HfZrSe3Te [P3m1, #156] | r2SCAN+D3(BJ) | unit cell volume: 159.8 Å³ | number of atoms in the cell: 6
BeZnBr4 [I222, #23] | rVV10 | unit cell volume: 339.8 Å³ | number of formula units Z: 2
NaAg2TlSe2 [P-3m1, #164] | SevenNet-0 (machine-learned potential) | unit cell volume (6 atoms): 154.2 Å³
FePd3Cu [Cmcm, #63] | MACE-MPA-0 (machine-learned potential) | unit-cell volume (20 atoms): 284.0 Å³
NiAs-type IrSn | HSE12s | volume of the conventional unit cell (4 atoms): 76.32 Å³
C5H8N6OS2 [P-1, #2] | r2SCAN+rVV10 | volume of the conventional unit cell: 466.8 Å³ | number of formula units Z: 2
Li14N5 [R-3m] | r²SCAN | volume of the unit cell (hexagonal axes): 491.3 Å³ | number of atoms in the cell: 57
Mg4Sc4CoNi [Cmmm, #65] | r²SCAN | volume of the unit cell: 405.2 Å³ | number of atoms in the cell: 20 | volume per atom: 20.26 Å³
Ca2CoRu3Ge4 [P-4m2, #115] | r²SCAN | cell volume: 175.8 Å³ | number of formula units Z: 1 | volume per atom: 17.58 Å³
WSbO5F [Ima2] | r²SCAN | cell volume (Z = 4): 549.8 Å³
CoGeTe2 [C2/m, #12] | MACE-MPA-0 (machine-learned potential) | cell volume V: 174.9 Å³ | number of formula units Z: 2
Ga2AlAsSe3 [Cm, #8] | PET-OMAD-S (machine-learned potential) | volume of the unit cell: 336.9 Å³ | number of atoms in the cell: 14
RhHgCd [I4/mmm, #139] | r²SCAN | cell volume V (12 atoms): 251.9 Å³ | volume per atom: 20.99 Å³
CuInSTe [I212121, #24] | rev-vdW-DF2 | volume of the unit cell (Z = 4): 419.5 Å³
Ga3Pb [Pm-3m, #221] | PBE | conventional cell volume: 91.25 Å³ | number of atoms in the cell: 4
Hf5C4Cl2 [P-3m1, #164] | r²SCAN | cell volume V: 166.3 Å³ | number of formula units Z: 1
Cs3La2NpS6 [C2/m] | r2SCAN+rVV10 | unit-cell volume (24 atoms): 760.8 Å³ | volume per atom: 31.70 Å³
Ti2HgO2 [P4mm, #99] | LDA (remark: doubtful: it relaxed to a cell whose proportions differ from the given one's by over 8%) | unit cell volume: 76.92 Å³ | number of atoms in the cell: 5
La4B6O15 [C2/c, #15] | r²SCAN | unit cell volume: 1071 Å³ | number of atoms in the cell: 100
A15 iron [Pm-3n, #223] | PET-OMat-S (machine-learned potential) | unit cell volume (8 atoms): 92.58 Å³
cubic elpasolite Cs2NaGdF6 | r²SCAN | cell volume V: 750.4 Å³ | number of atoms in the cell: 40
CaGa3 [Pm-3m] | r²SCAN | unit-cell volume (Z = 1): 78.92 Å³ | volume per atom: 19.73 Å³
WCu [Pmma, #51] | PET-OMat-S (machine-learned potential) | volume of the conventional unit cell (4 atoms): 56.44 Å³ | volume per atom: 14.11 Å³
BaSrAu2Ga2Sn4 [Amm2, #38] | PBEsol | unit cell volume: 502.5 Å³ | number of atoms in the cell: 20